{"compound": "SrPbH₂O₂ClBr", "space_group": "P3m1, No. 156", "system": "1/1 superlattice", "method": "LDA", "CBM effective mass [m_0]": 0.44}